formula; symmetry; theory; result
rock-salt ZrN; Fm-3m; PET-MAD-S 1.6 (machine-learned potential); "cell volume 97.31 Å³; number of formula units Z 4"
ScLiSTe; Cc; vdW-DF3-opt1; cell volume (16 atoms) 431.9 Å³
ReLuN2; I-42d; r²SCAN; "cell volume (Z = 4) 203.2 Å³; volume per atom 12.70 Å³"
Pd3Te2; Cmcm; GGA-PBEsol; cell volume (Z = 4) 383.4 Å³
Hf2MnAgF11; C2/m; PBE+U; cell volume (Z = 2) 467.1 Å³
WMoSSe3; Pmn21; PBE+D3(BJ); cell volume (12 atoms) 229.9 Å³
Sr4CaZn; P4/mmm; r²SCAN-L; "cell volume 261.3 Å³; number of atoms in the cell 6"
PdSi3; P6_3/mmc; r²SCAN; cell volume (Z = 2) 127.5 Å³